Simulation summary

crystal & symmetry & method & result \\
\hline
Ni$_{3}$Sn$_{4}$ & C2/m, no. 12 & MACE-MPA-0 (machine-learned potential) & cell volume (14 atoms) 256.3 Å³ \\
HgAuTeI & I2$_{1}$2$_{1}$2$_{1}$, no. 24 & r²SCAN+rVV10 & cell volume (Z = 8) 1100 Å³; volume per atom 34.37 Å³ \\